DFT results

| Compound | Space group | Method | Remark | Result |
|---|---|---|---|---|
| KAgGeS<sub>3</sub> | P2<sub>1</sub> | DFT (r2SCAN) | - | unit cell volume 304.1 Å³; number of formula units Z 2 |
| Hf6CuGa2 | P-62m | PET-OMat-S (machine-learned potential) | - | unit cell volume 176.4 Å³; number of formula units Z 1 |
| cubic CaSiO3 perovskite | Pm-3m | DFT-LDA | - | unit cell volume (5 atoms) 44.57 Å³ |
| LaFe2SbAs | Cmcm | HISS | doubtful: the cell isn't fully relaxed | unit cell volume (Z = 4) 434.2 Å³ |